DFT results

ZrTi2C3 (No. 164); r²SCAN; small-sphere absorption in water over the 400–700 nm range 13 μm²/μm³; small-sphere absorption in water over the 700–1350 nm range 6.0 μm²/μm³
CeCr4Al8 (No. 139); r²SCAN; NN Cr–Cr separation 2.60 Å; NN Cr–Al separation 2.63 Å; NN Al–Al separation 2.72 Å; NN Ce–Al separation 3.19 Å
Ca2ZrNbN4 (No. 10); r²SCAN; bulk modulus 190 GPa
Ga2Si2O7 (No. 14); HSE; calculated Eg 5.89 eV
Ba2Sr6PdAu (Fm-3m); r²SCAN; optical dielectric constant (real part, 633 nm) -5.9; imaginary part of the dielectric function at 633 nm 9.3
RbPbYTe3 (No. 11); r2SCAN+rVV10; cell volume per atom 39.0 Å³/atom
Fm-3m CsF(100) on Pm-3m CsPbF3(100); r2SCAN+rVV10; work of separation W_sep 0.288 J/m²; smallest cross-interface atomic separation 2.91 Å; interfacial dipole -0.347 eV
Ta3Sb(PO4)6 (R3); r²SCAN; rms thermal displacement of O atoms parallel to c at 298 K 0.125 Å; square root of the mean-square displacement (MSD) of O along an axis normal to c at 298 K 0.120 Å
NpOCl (R-3m); r2SCAN+rVV10; valence-band separation Ev1 − Ev2 within the VBM spin channel 0.00 eV
Ca2IrAgC (No. 123), neutral Xe at an interstitial site, 30-atom cell; r2SCAN+SOC; electronic DOS in a window of about ±0.4 eV centered on the Fermi energy 0.324 states/eV per atom
Zn2GaO2N (No. 36); HSE; calculated Eg 2.64 eV
K5CuO2S (P4/mmm); r2SCAN+rVV10; K 3p electron count per atom (filled states) 5.9; normalized first moment of the occupied K 3p projected density of states about the VBM -14.11 eV; Cu 3d electron count per atom (filled states) 9.5; normalized first moment of the occupied Cu 3d projected density of states about the VBM -1.81 eV; O 2p electron count per atom (filled states) 5.3; normalized first moment of the occupied O 2p projected density of states about the VBM -2.28 eV
LaYPt (No. 129); r²SCAN; ρλ product along the least favorable axis 14.7 ×10⁻¹⁶ Ω m²
CdZn4STe4 (I-4); MACE-MPA-0 (machine-learned potential); E_f -0.53 eV atom⁻¹
Y6Pd5Pt (No. 65); r²SCAN; ε2^inter(3 eV) 5.2; ε2^inter(5 eV) 12
FrNH2 (No. 11); r²SCAN; mean Fr Bader volume 43.7 Å³; mean N Bader volume 22.1 Å³; mean H Bader volume 5.4 Å³
SrVAsO6 (No. 163); r²SCAN; dE_g/dP 9.1 meV/GPa; calculated dE_g/d ln V -0.98 eV; calculated hydrostatic deformation potential of the lowest direct gap (dE/d ln V) -1.04 eV; bulk modulus 107 GPa
Dy2(SO3)2(SO4)·2H2O (No. 15); r²SCAN; static dielectric constant κ 7.0
RbNaF2 (No. 129); r²SCAN; Rb 4p electron count per atom (filled states) 6.0; normalized first moment of the occupied Rb 4p projected density of states about the VBM -7.54 eV; F 2p electron count per atom (filled states) 5.8; normalized first moment of the occupied F 2p projected density of states about the VBM -0.45 eV
MgHgSe2 (No. 8); r2SCAN+rVV10; modulus of rigidity 14.6 GPa; Young's modulus 40.1 GPa; Poisson ratio (ν) 0.37; density 5.79 g/cm^3; bulk modulus 51.3 GPa; universal anisotropy factor AU 1.3
PdAg2S (No. 63); HSE06 + SOC; intrinsic electron or hole concentration at 300 K 3.8e+20 per cm³; intrinsic electron or hole concentration at 600 K 4e+20 per cm³; intrinsic electron or hole concentration at 900 K 4.3e+20 per cm³
Ta5Nb5Mo2 (No. 12); r²SCAN; modulus of rigidity 40 GPa; Young's modulus 112 GPa
Sc5Ru4Cd (No. 123); r²SCAN; dip position in the reflection spectrum 440 nm; reflectance at the dip minimum 40 %
Ca3Ni4Ge4 (I-43m); r²SCAN; ⟨q_Bader⟩(Ca) 1.37 e; ⟨q_Bader⟩(Ni) -0.41 e; ⟨q_Bader⟩(Ge) -0.62 e